## rhombohedral Cu3NiMg2 (R-3m, rhombohedral)
PET-OMat-S (machine-learned potential) results
formation energy: -0.2 eV/atom

## La2Si2O7 glass, Mg interstitial defect, site-averaged, E_F at VBM, referenced to hcp Mg
r²SCAN results
remark: the same calculation in HSE06 failed its lab check; a learned potential made the glass
formation energy (charge +2): -6.74 eV
formation energy (charge +1): -2.83 eV
formation energy (charge 0): 0.91 eV

## Mn3SeI7 (P3m1)
r2SCAN+U+rVV10 results
field gradient Vzz (Mn): -0.35 ×10²¹ V/m²
field gradient's asymmetry (Mn): 0.54
quadrupole coupling size (Mn): 2.82 MHz
highest NQR line (Mn): 0.804 MHz
field gradient Vzz (Se): 6.78 ×10²¹ V/m²
field gradient's asymmetry (Se): 0.00

## BaCu2Se2 (I4/mmm)
r²SCAN results
energy above hull: 28 meV/atom
cohesive energy: 4.00 eV/atom
density: 6.52 g/cm³

## rhombohedral GaZnAsS(01-18) slab (R3m, rhombohedral)
r²SCAN results
surface energy: 0.6 J/m2

## monoclinic NbTi3O8 (P2/m, monoclinic)
r2SCAN+U results
states at the Fermi level per eV per atom of its element (Ti 3d): 0.86
states at the Fermi level per eV per atom of its element (Nb 4d): 0.94
states at the Fermi level per eV per atom of its element (O 2p): 0.034

## Ca8Mg5Fe2Si16O48 (C2)
r2SCAN+U results
magnetic moment: 0.0 μB/atom

## monoclinic Gd4Te3Se4 (C2/m, monoclinic)
r2SCAN+rVV10 results
field gradient Vzz (Gd): 4.93 ×10²¹ V/m²
field gradient's asymmetry (Gd): 0.23
quadrupole coupling size (Gd): 151 MHz
highest NQR line (Gd): 76.3 MHz